Computed values

We ran r2SCAN meta-GGA on ZrNi2P2 [I4/mmm] and found that its density of electronic states g(E) within roughly 0.2 eV on either side of the Fermi level is 0.337 states/eV per atom.

We ran r2SCAN meta-GGA on CrPbF6 [#166] (remark: doubtful: the run may have ended in a false, metastable or unconverged electronic or spin state) and found that its density of electronic states g(E) within roughly 0.2 eV on either side of the Fermi level is 0.646 states/eV per atom.